Task: estimate the r2SCAN+rVV10 with HSE06 band edges result for R-3m PdCoO2(0001) on Cmc21 Al4CO4(110) (remark: this method failed a lab check: a barrier's change between two metals on one substrate).
Answer: n-type Schottky barrier height 3.42 eV and p-type Schottky barrier height 1.79 eV